Calculations on monoclinic N2TeThZr (P2_1/m, #11) with r²SCAN yield a magnitude of CQ(Zr) of 52.8 MHz, a maximum zirconium nuclear quadrupole resonance (NQR) frequency of 15.0 MHz, a principal EFG component Vzz at the Te site of -7.05 ×10²¹ V/m² and an electric field gradient asymmetry η at the tellurium nucleus of 0.52. With r²SCAN, we obtain for Ba2PdMoTe4 (P-1) a magnetic moment of 0.0 μB/atom. Calculations on a neutral Ti vacancy (7-fold site) in Ti5Sn4 (P63/mcm) (36-atom cell, Ti-rich) with PET-MAD-S 1.6 (machine-learned potential) yield an E_form of 1.3 eV. With r2SCAN+D3(BJ), we obtain for trigonal Mg2S4Si (P-3m1, #164) a me* of 0.34 m_e. With r²SCAN, we obtain for the (101) surface of Sr2Ca3Cr2O7 (Immm) (remark: may be polar) a γ_surf of 1.2 J/m2. With r²SCAN, we obtain for a neutral vacancy on the O sublattice in orthorhombic O8SnTi3 (Immm, #71) (site 4j at 0.5 0 0.31, O-rich) an unrelaxed formation energy E_f of 5.48 eV and a change in total magnetic moment of 0.0 μ_B. With r²SCAN, we obtain for orthorhombic O5Ta2 (Pbam, #55) (remark: without LO-TO splitting) a highest Γ-point phonon frequency of 1021 cm^-1. With r²SCAN, we obtain for trigonal CoCu2 (P-3m1, #164) a calculated bandgap of 0.0 eV. Calculations on C13H9Cl2NO3S (P-1) with r2SCAN+rVV10 shifted to the HSE06 gap yield a refractive index at 40° from [001] at a wavelength of 589 nm of 1.67, a refractive index at 589 nm in a direction 47° from the b axis of 1.85 and an index of refraction at 44° to the a-axis for a wavelength of 589 nm of 1.95. Calculations on trigonal Ba8O24Ta7 (P3m1, #156) with r²SCAN (remark: metallic, and in good metals electrons carry most of the heat) yield a B/G ratio of 2.10, a longitudinal wave speed cL of 5.12 km/s, a vt of 2.76 km/s, a Debye-averaged speed of sound of 3.09 km/s, a ΘD of 377 K and a minimum lattice thermal conductivity κ_min of 1.0 W m⁻¹ K⁻¹. Calculations on hexagonal CaGaGe (P6_3/mmc, #194) with r2SCAN+SOC (remark: The undoped crystal's own electrons and holes change the coefficient by 10 μV/K or more up to 10²¹ per cm³ at 300 K, up to 10²¹ at 600 K and up to 10²¹ at 900 K, and the second set's often at heavier doping and lower temperature too. Those values, of which some even have their sign reversed, hang on the overlap, and on giving electrons and holes the same relaxation time. r2SCAN can close a real gap. HSE06 gives these bands no gap) yield an intrinsic electrical conductivity in the a direction divided by the relaxation time at room temperature of 70 ×10¹⁸ per Ω m s, an intrinsic electrical conductivity in the a direction divided by the relaxation time at 600 K of 73 ×10¹⁸ per Ω m s, an intrinsic electrical conductivity in the a direction divided by the relaxation time at 900 K of 77 ×10¹⁸ per Ω m s, an intrinsic σ/τ along c at room temperature of 180 ×10¹⁸ per Ω m s, an intrinsic σ/τ along c at 600 K of 170 ×10¹⁸ per Ω m s and an intrinsic σ/τ along c at 900 K of 170 ×10¹⁸ per Ω m s. Calculations on tetragonal As2CaGe (I-42d, #122) (at 0.5 GPa) with HSE06 yield a V/N of 25 Å3/atom.